{"formula": "monoclinic SnTl2S3", "sg": "No. 12", "case": "structure relaxed with r2SCAN+rVV10", "xc": "DD-RSH-CAM with spin-orbit coupling", "calculated least direct gap [eV]": 1.62, "experiment": "band gap = 1.44 eV (monoclinic)"}
{"formula": "monoclinic Ti6C5", "sg": "No. 12", "xc": "r²SCAN", "reflectance (450 nm) [%]": 45, "reflectance (550 nm) [%]": 48, "reflectance (633 nm) [%]": 47, "reflectance (650 nm) [%]": 47}
{"formula": "AsI3", "sg": "R-3", "xc": "r2SCAN+rVV10", "mean on site force constant (As) [N/m]": 92, "mean on site force constant (I) [N/m]": 54}
{"formula": "rhombohedral Hf3PdS6", "sg": "No. 148", "xc": "HSE06", "calculated least direct gap [eV]": 0.10, "calculated band gap with spin-orbit coupling [eV]": 0.09, "calculated least direct gap with spin-orbit coupling [eV]": 0.09}
{"formula": "AlBN2", "sg": "Pmc21", "xc": "vdW-DF3-opt1", "volume [Å³ per atom]": 8.1}
{"formula": "orthorhombic P3N3Cl3F3", "sg": "No. 36", "xc": "r2SCAN+rVV10", "energy of formation [eV per atom]": -1.35}
{"formula": "monoclinic SrKBAs2O8(100)", "sg": "No. 9", "xc": "r²SCAN", "surface energy [J/m²]": 0.55}
{"formula": "BaGeO3", "sg": "P-62m", "xc": "r²SCAN", "electrons per atom (filled shells, O 2p)": 5.2, "band centre from the valence band top (filled shells, O 2p) [eV]": -1.63}
{"formula": "monoclinic Ga5Zn2Ag12", "sg": "No. 12", "xc": "r²SCAN", "states at the Fermi level [per eV per atom]": 0.29}
{"formula": "4H-SiC", "case": "Cr_i diffusion, neutral charge state", "xc": "RPA+ on r2SCAN's orbitals", "remark": "At the highest saddle the closed shell isn't the lowest electronic state; If the spin changes on the way, to 2 unpaired electrons, the barrier in r2SCAN in the smaller cell could be as low as 3.01 eV; If the spin changes on the way, to 4 unpaired electrons, the barrier in r2SCAN could be as low as 2.60 eV; If the spin changes on the way, to 4 unpaired electrons, the barrier in HSE06 could be as low as 2.50 eV; this method missed its lab check", "migration barrier (within the (0 0 1) plane) [eV]": 3.36}
{"formula": "rhombohedral Ir3Pt5Co2Si5", "sg": "No. 160", "xc": "PET-OMat-S (machine-learned potential)", "elastic constant C11 [GPa]": 149.4, "elastic constant C12 [GPa]": 131.7, "elastic constant C13 [GPa]": 146.7, "elastic constant C33 [GPa]": 202.2, "elastic constant C44 [GPa]": -1.01}
{"formula": "tetragonal Co2CaSiSb", "sg": "No. 107", "case": "(001) biaxial strain, ε = +2.4%", "xc": "PBEsol", "lowest optical phonon at the zone centre (negative if imaginary) [cm⁻¹]": 134.5}